Q: What does SevenNet-0 (machine-learned potential) give for Sn7Se5Te2 (space group R-3m, No. 166)?
A: The unit cell volume (hexagonal axes, 42 atoms) is 1224 Å³ and the volume per atom is 29.13 Å³.

Task: estimate the MS-PBEl result for Rh9VTi2 (space group P-3m1, No. 164).
Answer: volume of the unit cell (Z = 1) 165.2 Å³

Task: estimate the PBEsol result for Ge2CO6 (space group C222, No. 21).
Answer: volume of the conventional unit cell (18 atoms) 235.6 Å³

Q: What does r²SCAN give for Zn4CuRh (space group C2/m, No. 12)?
A: The conventional cell volume (Z = 2) is 158.5 Å³.